Within r2SCAN, TaNb2Si2 [P4/mbm] is found to have an absorptive part of the interband relative permittivity at 3 eV of 15 and an absorptive part of the interband relative permittivity at 5 eV of 11.
Within r2SCAN, Y3RuIn2 [Cmmm] is found to have an absorptive part of the interband relative permittivity at 3 eV of 16 and an absorptive part of the interband relative permittivity at 5 eV of 6.8.